- GaInN2 [P3m1]: PET-MAD-S 1.6 (machine-learned potential) cell volume V 53.77 Å³, number of formula units Z 1
- Sn [Pm-3m]: r2SCAN+D3(BJ) volume of the conventional unit cell (1 atom) 28.02 Å³
- ThCu2P2 [Pnma]: DFT-r2SCAN unit cell volume 342.0 Å³, number of atoms in the cell 20, volume per atom 17.10 Å³
- rhombohedral CsGeCl3: r2SCAN+rVV10 cell volume V (hexagonal axes, 15 atoms) 461.6 Å³
- C-type InP3O9: DFT-r2SCAN unit-cell volume (156 atoms) 2072 Å³, volume per atom 13.28 Å³
- 10H-SiC [P3m1]: DFT-PBEsol volume of the conventional unit cell 206.7 Å³, number of formula units Z 10
- NaBiZr2O6 [R3]: DFT-r2SCAN cell volume V (hexagonal axes, 30 atoms) 409.9 Å³
- NaCl-type ScS: DFT (LDA) unit cell volume (Z = 4) 132.5 Å³, volume per atom 16.56 Å³